Simulation summary

zinc blende cadmium telluride (F4̄3m), molybdenum hopping between interstitial positions, 1+ charge state, unpaired electrons: 5
functional: DFT-r2SCAN
three-dimensional migration energy: 0.23 eV

zircon-type ZrSiO₄, aluminum hopping between interstitial positions, 3+ charge state
functional: DFT-r2SCAN
remark: this method missed its lab check
diffusion barrier along [0 0 1]: 0.51 eV